At the r2SCAN meta-GGA level, β-germanium telluride shows a conventional cell volume (Z = 4) of 210.7 Å³ and a volume per atom of 26.34 Å³.